Computed values

crystal; symmetry; system; theory; result
tetragonal C₇H₈N₂; I-4, no. 82; -; r2SCAN+rVV10; theoretical least direct gap 3.71 eV
normal spinel Mg₂SnO₄; -; at 600 K; DFT-r2SCAN; "median free path (heat carriers) 56 nm; median speed (heat carriers) 4.0 km/s; median lifetime (heat carriers) 10 ps"
cubic Cs₂SeBr₆; Fm-3m, no. 225; -; r2SCAN+rVV10; distance to the next valence band 0.00 eV
triclinic K₂CdSb(SH)S₃; P-1, no. 2; (011) facet, terminated by K over SH and S, from the bulk band edges; r2SCAN+rVV10; surface electron affinity 1.45 eV
orthorhombic NaAlH₃; Imm2, no. 44; -; DFT-r2SCAN; distance to the next valence band 2.44 eV
ZrTiSnO6; P42nm; -; DFT-r2SCAN; "shear modulus 103 GPa; Young's modulus 266 GPa; Poisson ratio 0.30; density 5.54 g/cm³; hydrostatic bulk modulus 213 GPa; universal anisotropy index 1.5"
monoclinic CaAsP; Pm, no. 6; at 600 K; DFT-r2SCAN; "lattice thermal conductivity within one 100 nm grain (a) 1.1 W/(m K); lattice thermal conductivity within one 100 nm grain (b) 3.0 W/(m K); lattice thermal conductivity within one 100 nm grain (c) 0.94 W/(m K)"
rhombohedral Mn₃FeSi₄; R3, no. 146; -; DFT-r2SCAN; "density 5.96 g/cm³; energy above competing phases 21 meV/atom; cohesive energy 4.44 eV/atom; states at Fermi level 0.29 per eV per atom"